According to r²SCAN with HSE06 band edges, Ge on As's site in CaCuAs in P63/mmc (in the growth that favours it most) has a formation energy in the 0 charge state with the Fermi level at the valence band maximum of -0.04 eV and a formation energy in the -1 charge state with the Fermi level at the valence band maximum of -0.04 eV. According to HSE06 + SOC, conduction electrons in indium beta-alumina (InAl₁₁O₁₇) has a S (600 K, doping 1e+18 cm⁻³) of -708 μV K⁻¹, a S (600 K, doping 1e+19 cm⁻³) of -509 μV K⁻¹, a S (600 K, doping 1e+20 cm⁻³) of -311 μV K⁻¹ and a S (600 K, doping 1e+21 cm⁻³) of -111 μV K⁻¹. At the r²SCAN+U level, Li₆FeF₈ in Immm, #71 shows an electron density-of-states effective mass of 39 m₀, a conduction-band effective DOS at 300 K of 6e+21 cm^-3, an E(next same-spin CB) − E(lowest CB) of 0.10 eV, a hole DOS effective mass of 25 m₀, a Nv at 300 K of 3.2e+21 cm^-3 and a ΔE to next VB (same spin) of 1.39 eV. At the DFT-r2SCAN level, Fe₂Ni₇ in P6̄2m, #189 shows an unscreened Drude plasma energy of 5.71 eV, a smallest eigenvalue of the unscreened plasma frequency tensor of 5.05 eV, a −ε1/ε2 at 633 nm of 0.35, a solar energy absorption of an opaque layer of 32 %, a T_vis of a 10 nm film of 16 % and a width of the hyperbolic region of 0.00 eV.